Task: estimate the rev-vdW-DF2 result for Mo2SSeTe2 (C2/m, no. 12).
Answer: unit cell volume 533.1 Å³, number of formula units Z 4 and volume per atom 22.21 Å³

Q: What does PET-OMat-S (machine-learned potential) give for Hg3SSe2 (I-4m2)?
A: The unit cell volume (12 atoms) is 354.2 Å³.

Task: estimate the PET-OMat-S (machine-learned potential) result for Sc2Sb (P4/nmm).
Answer: unit cell volume 140.5 Å³ and number of atoms in the cell 6

Task: estimate the PBEsol result for Pb$_4$MgSe$_4$S (No. 79).
Answer: unit cell volume (Z = 2) 531.7 Å³

Q: What does HSE06 give for PdNiSn$_4$ (No. 123)?
A: The unit cell volume is 128.1 Å³ and the number of atoms in the cell is 6.

Q: What does r2SCAN give for Zr$_6$RuSi$_2$ (No. 87)?
A: The unit cell volume (36 atoms) is 706.7 Å³.

Task: estimate the PBE result for ZrHfS$_4$ (No. 115).
Answer: unit cell volume 123.8 Å³ and number of formula units Z 1

Task: estimate the r2SCAN result for PuZnAsO (No. 166).
Answer: unit cell volume (hexagonal axes) 440.4 Å³ and number of atoms in the cell 24

Task: estimate the r2SCAN result for In$_4$NAs$_2$P (No. 160).
Answer: unit cell volume (hexagonal axes) 585.0 Å³ and number of atoms in the cell 24

Q: What does PBEsol give for Li3MgW2Pd18 (I4mm)?
A: The unit cell volume is 690.6 Å³, the number of formula units Z is 2 and the volume per atom is 14.39 Å³.

Q: What does LDA give for MgCuInTe3 (Cm)?
A: The unit cell volume is 355.9 Å³ and the number of atoms in the cell is 12.

Task: estimate the EAM (force field) result for Zr3Ti5Au2Ag2 (Imm2) (remark: doubtful: it relaxed to a cell whose proportions differ from the given one's by over 8%).
Answer: unit cell volume 463.2 Å³ and number of atoms in the cell 24